Simulation summary

tetragonal URu₄B₄ [I4₁/acd, no. 142] by DFT (r2SCAN) -> unit cell volume 838.1 Å³, number of atoms in the cell 72
double perovskite Sr₂InSbO₆ by hybrid DFT (HSE06) -> unit cell volume 266.4 Å³, number of formula units Z 2, volume per atom 13.32 Å³
wurtzite ZnSe [P63mc] by MACE-MPA-0 (machine-learned potential) -> unit cell volume (4 atoms) 95.23 Å³, volume per atom 23.81 Å³
tetragonal AgCo [P4/mmm, no. 123] by DFT (PBEsol) -> unit cell volume (2 atoms) 27.31 Å³